DFT results

Compound; Space group; Functional; Result
rhombohedral Ga₂V₅C₃; R-3m; PBEsol; magnetic moment 0.00 Bohr magnetons per atom
La2H4Se; R-3m; HSE06; "calculated Eg^dir 2.98 eV; calculated SOC-corrected band gap 2.88 eV"
perovskite KCoF3; Pm-3m; r²SCAN+U shifted to the HSE06 gap; "threshold energy for direct absorption of 10 per micrometer 7.34 eV; optical absorption coefficient for vertical transitions at a wavelength of 589 nm 0.00 per μm; theoretical maximum power conversion efficiency of a 0.5 μm thick solar cell from direct absorption 0.0 %"
tetragonal AuAg₂; I4/mmm; r²SCAN; mean atomic volume 17.3 Å³ per atom